Calculated properties

Task: estimate the PET-OMat-S (machine-learned potential) result for diamond-cubic germanium.
Answer: cell volume V (8 atoms) 191.9 Å³ and volume per atom 23.99 Å³

Q: What does PBE give for Sr2TiCrTe6 (P-3m1)?
A: The cell volume V (10 atoms) is 313.3 Å³.

Task: estimate the LDA result for SnH2 (I4/mmm).
Answer: cell volume V (6 atoms) 70.82 Å³ and volume per atom 11.80 Å³

Task: estimate the r2SCAN result for CsKGa2Pb2 (P4mm).
Answer: cell volume V 212.1 Å³, number of formula units Z 1 and volume per atom 35.35 Å³

Q: What does PBEsol give for MgTe (P42/mnm)?
A: The cell volume V (8 atoms) is 278.8 Å³.

Q: What does PET-OMat-S (machine-learned potential) give for ScInPbCl6 (P312)?
A: The cell volume V (9 atoms) is 299.5 Å³.

Task: estimate the MACE-MPA-0 (machine-learned potential) result for ilmenite magnesium metastannate.
Answer: cell volume V (hexagonal axes) 351.0 Å³ and number of atoms in the cell 30

Task: estimate the BEEF-vdW result for La2CdZnP2O2 (P-4m2).
Answer: cell volume V (8 atoms) 156.2 Å³

Q: What does r2SCAN give for Ti3Pd2Te (I4/mmm)?
A: The cell volume V (24 atoms) is 478.8 Å³.

Task: estimate the r2SCAN+U result for Be2CrF7 (Imma).
Answer: cell volume V (40 atoms) 906.4 Å³

Q: What does PBEsol give for ScAgCu4 (F-43m)?
A: The cell volume V is 326.4 Å³ and the number of atoms in the cell is 24.

Q: What does r2SCAN give for Zr3C2Sb (P6_3/mmc)?
A: The cell volume V is 195.8 Å³ and the number of atoms in the cell is 12.

Task: estimate the r2SCAN result for PbCd2UO6 (R-3).
Answer: cell volume V (hexagonal axes, 30 atoms) 464.7 Å³

Task: estimate the HSE06 result for ThHf2O6 (C2/m).
Answer: cell volume V 261.4 Å³ and number of atoms in the cell 18

Task: estimate the PET-MAD-S 1.6 (machine-learned potential) result for ZrSeN2S (I-4m2).
Answer: cell volume V (10 atoms) 158.8 Å³ and volume per atom 15.88 Å³

Q: What does SevenNet-l3i5 (machine-learned potential) give for NbTaSi4 (Amm2)?
A: The cell volume V is 182.7 Å³, the number of formula units Z is 2 and the volume per atom is 15.22 Å³.

Task: estimate the PET-OMAD-S (machine-learned potential) result for LiYAgP2 (Pmmm).
Answer: cell volume V (Z = 1) 83.36 Å³

Q: What does r2SCAN give for CaGa10O16 (R3m)?
A: The cell volume V (hexagonal axes, Z = 3) is 876.4 Å³ and the volume per atom is 10.82 Å³.

Q: What does r2SCAN give for SiP3H (R3)?
A: The cell volume V (hexagonal axes) is 265.2 Å³ and the number of atoms in the cell is 15.

Task: estimate the TM result for BaCaAu4Si4 (Cmmm).
Answer: cell volume V (20 atoms) 390.9 Å³

Q: What does PET-OMat-S (machine-learned potential) give for AuCuSnBi (P3m1)?
A: The cell volume V is 91.70 Å³ and the number of atoms in the cell is 4.

Q: What does r2SCAN+rVV10 give for Na2MgGeTe4 (I-4)?
A: The cell volume V (16 atoms) is 540.8 Å³ and the volume per atom is 33.80 Å³.

Q: What does r2SCAN+rVV10 give for Hg2Br3F (C2/m)?
A: The cell volume V (Z = 4) is 709.4 Å³ and the volume per atom is 29.56 Å³.

Task: estimate the PBE result for SnGeBi4Te8 (C2/m).
Answer: cell volume V 916.9 Å³ and number of formula units Z 2

Q: What does r2SCAN give for SrRh2Ge4 (Pm)?
A: The cell volume V is 1565 Å³ and the number of atoms in the cell is 77.

Q: What does r2SCAN give for Sr2AuO2I (R-3m)?
A: The cell volume V (hexagonal axes, 18 atoms) is 447.4 Å³.

Q: What does r2SCAN give for RbGaSi2S6 (P1)?
A: The cell volume V (Z = 1) is 236.9 Å³.

Q: What does PBE give for Pb3ZrTi2O9 (Pmm2)?
A: The cell volume V is 216.2 Å³ and the number of atoms in the cell is 15.

Q: What does r2SCAN+rVV10 give for Li2PdBr4 (Cmce)?
A: The cell volume V is 641.5 Å³ and the number of atoms in the cell is 28.

Q: What does SOGGA give for Sn6S2PoTe3 (C2/m)?
A: The cell volume V (Z = 2) is 678.1 Å³.

Q: What does r2SCAN give for Tl2HfO3 (Cmcm)?
A: The cell volume V (Z = 4) is 448.6 Å³.

Task: estimate the r2SCAN+D3(BJ) result for scandium tribromide (Pm-3m).
Answer: cell volume V (4 atoms) 145.0 Å³